We ran r²SCAN on monoclinic La₆PdAu₂ (P2₁/c, #14) and found that its average QTAIM charge of La is 0.93 e, its average QTAIM charge of Pd is -1.62 e and its average QTAIM charge of Au is -1.98 e. We ran HSE06 on hexagonal GdSH (P6₃/mmc, #194) and found that its heat of formation is -1.68 eV/atom. We ran r2SCAN+rVV10 on monoclinic Rb₂KBP₂ (C2/c, #15) and found that its effective mass of holes in the [101] direction is 1.7 m_0, its effective mass of holes in the [101̄] direction is 2.7 m_0 and its hole effective mass along the b axis is 3.2 m_0. When orthorhombic Y₁₂MgCo₅ (Immm, #71) is calculated with r²SCAN, the mean atomic volume is 25.3 Å3/atom. We ran r2SCAN+U on cubic La₂Fe₂O₇ (Fd3̄m, #227) and found that its mean atoms-in-molecules (AIM) basin volume for La is 17.4 Å3, its mean atoms-in-molecules (AIM) basin volume for Fe is 7.4 Å3 and its mean atoms-in-molecules (AIM) basin volume for O is 12.9 Å3. When ScMn6In6 (Immm) is calculated with r²SCAN, the electric field gradient V_zz at Sc is -0.55 ×10²¹ V/m², the EFG asymmetry parameter η at the Sc site is 0.01, the magnitude of e²qQ/h at the Sc site is 2.91 MHz and the highest Sc NQR frequency is 0.623 MHz. We ran r²SCAN on monoclinic CaAuGaAl (C2/m, #12) and found that its unscreened free-electron (Drude) plasma energy is 4.63 eV, its lowest unscreened intraband plasma energy over electric-field directions is 4.20 eV, its energy of the lowest plasmon mode is 13.16 eV, its LSPR quality factor −ε′/ε″ (λ = 633 nm) is 0.06, its solar absorptance α_s (opaque) is 41 % and its light transmittance τ_v of a 10 nm layer is 22 %. When hexagonal SrAg₅(112̄1) on hexagonal Ru(101̄1), lattice match 2 is calculated with r2SCAN+rVV10, the ideal work of separation is 2.74 J/m2, the shortest interatomic distance across the interface is 2.63 angstrom and the contact potential V_c is -1.43 eV. We ran r²SCAN on rhombohedral Sc₂Rh₃Si (R3̄m, #166) and found that its electric field gradient V_zz at Si is -3.92 ×10²¹ V/m² and its EFG asymmetry parameter η at the Si site is 0.00. We ran r²SCAN on monoclinic Ca₃Ge₂P₄ (P2₁/c, #14) and found that its elastic stiffness constant C46 is 6.3 GPa. When Cu2GaCrO4 (P-3m1) (at 600 K) is calculated with r2SCAN+U, the 50% thermal conductivity accumulation frequency at 100 nm grain size is 135 cm^-1 and the 90% thermal conductivity accumulation frequency at 100 nm grain size is 309 cm^-1. We ran r²SCAN on hexagonal V₂Al₅C₅ (P6₃/mmc, #194) and found that its density is 3.80 g/cm^3, its formation energy with respect to competing phases is 183 meV atom⁻¹, its cohesion energy is 5.62 eV/atom and its DOS at the Fermi level is 0.22 per eV per atom.